Computed values

Compound, Symmetry, Functional, Result
intermetallic La₅Cu₆, No. 65, r²SCAN, C11 73.0 GPa; C12 52.8 GPa; C13 36.4 GPa; C22 58.5 GPa; C23 40.1 GPa; C33 64.7 GPa
intermetallic Ca₂Pt₄Zn₃Ga, No. 115, r²SCAN, C11 137 GPa; C12 76.8 GPa; C13 106 GPa; C33 163 GPa; C44 25.7 GPa; C66 30.6 GPa
intermetallic Pt₂FeGa, No. 139, r²SCAN, C11 279 GPa; C12 205 GPa; C13 155 GPa; C33 303 GPa; C44 70.6 GPa; C66 119 GPa
intermetallic MgRh₂Ir, No. 65, r²SCAN, C11 381 GPa; C12 203 GPa; C13 83.6 GPa; C22 321 GPa; C23 162 GPa; C33 449 GPa
Y10Sn3Te3, P-62m, r²SCAN, C11 128 GPa; C12 48.9 GPa; C13 28.4 GPa; C33 115 GPa; C44 34.2 GPa
InHfNbO₆ (indium hafnium niobium oxide), No. 163, r²SCAN, C11 347 GPa; C12 161 GPa; C13 114 GPa; C33 199 GPa; C44 76.6 GPa; C15 -3.7 GPa
Sc4CO, Imma, r²SCAN, C44 86.7 GPa; C55 83.5 GPa; C66 37.2 GPa
Cu3MnSe2S2, Cmm2, r²SCAN, C44 18.2 GPa; C55 18.0 GPa; C66 27.1 GPa
AuSnF, C2, r²SCAN, C46 -1.4 GPa
intermetallic TmAu, No. 63, r²SCAN, C44 32.7 GPa; C55 51.3 GPa; C66 0.8 GPa
intermetallic Mn₃Fe, No. 25, r²SCAN, C44 60.8 GPa; C55 24.4 GPa; C66 31.7 GPa
Ca2AgO2(AsO4), Cmc21, r²SCAN, C44 22.2 GPa; C55 47.5 GPa; C66 4.1 GPa
GaInSe₂Te₂Zn, No. 1, r²SCAN+rVV10, C44 31.0 GPa; C55 30.7 GPa; C66 25.9 GPa; C14 -0.3 GPa; C15 0.0 GPa; C16 0.6 GPa
LaPd3B, P4mm, r²SCAN, C11 198 GPa; C12 120 GPa; C13 112 GPa; C33 197 GPa; C44 36.3 GPa; C66 63.3 GPa
GeS₃Ta, No. 62, r²SCAN+rVV10, C11 22.4 GPa; C12 7.5 GPa; C13 16.5 GPa; C22 134 GPa; C23 8.2 GPa; C33 13.7 GPa
CrNb₂Se₆ (chromium niobium selenide), No. 2, r²SCAN+rVV10, C45 0.3 GPa; C46 0.4 GPa; C56 15.3 GPa
YAg₂GaS₄ (yttrium silver gallium sulfide), No. 1, r²SCAN, C11 88.0 GPa; C12 30.5 GPa; C13 34.7 GPa; C22 60.4 GPa; C23 39.9 GPa; C33 83.2 GPa
NaMn₃Cl₈ (sodium manganese chloride), No. 12, r²SCAN+U+rVV10, C46 1.1 GPa
intermetallic Au₂ZnAl₂, No. 59, r²SCAN, C44 53.9 GPa; C55 55.9 GPa; C66 20.4 GPa
intermetallic Sc₂ZrZn₃, No. 164, r²SCAN, C11 178 GPa; C12 58.0 GPa; C13 37.1 GPa; C33 194 GPa; C44 40.3 GPa; C14 26.5 GPa
C₇H₇ClO₄, No. 2, r²SCAN+rVV10, C11 18.7 GPa; C12 8.7 GPa; C13 8.6 GPa; C22 30.2 GPa; C23 15.0 GPa; C33 30.1 GPa
Sr₅Al₂Si₇ (strontium aluminum silicide), No. 12, r²SCAN, C46 2.6 GPa
Mg2Ir3PtGe4, P-4m2, r²SCAN, C11 175 GPa; C12 140 GPa; C13 128 GPa; C33 269 GPa; C44 28.3 GPa; C66 65.9 GPa
BaMnV₂O₈ (barium manganese vanadium oxide), No. 147, r²SCAN+U, C11 81.1 GPa; C12 -0.7 GPa; C13 31.4 GPa; C33 90.2 GPa; C44 45.1 GPa; C14 5.9 GPa
As₆CaO₂₄Ti₄, No. 148, r²SCAN, C11 105 GPa; C12 13.1 GPa; C13 48.1 GPa; C33 142 GPa; C44 51.2 GPa; C14 -5.8 GPa
6H-perovskite Ba₃HoO₉Ru₂, -, r²SCAN, C11 220 GPa; C12 81.4 GPa; C13 91.4 GPa; C33 234 GPa; C44 46.0 GPa
intermetallic Sc₂MgPt₂, No. 71, r²SCAN, C44 25.8 GPa; C55 25.2 GPa; C66 43.6 GPa
Y₂MgAu₄Si₃ (yttrium magnesium gold silicide), No. 115, r²SCAN, C11 178 GPa; C12 68.2 GPa; C13 91.6 GPa; C33 168 GPa; C44 47.5 GPa; C66 50.2 GPa
Tm3Ni6Ga2, Im-3m, r²SCAN, C11 179 GPa; C12 87.5 GPa; C44 77.9 GPa
F₁₁Fe₆O, No. 8, r²SCAN+U and HSE06, C46 11.9 GPa
Ti₂O₃ (titanium oxide), No. 2, r²SCAN+U, C11 337 GPa; C12 163 GPa; C13 154 GPa; C22 246 GPa; C23 124 GPa; C33 218 GPa
Ba₂Ta₂O₇ (barium tantalum oxide), No. 63, r²SCAN, C44 35.7 GPa; C55 115 GPa; C66 62.9 GPa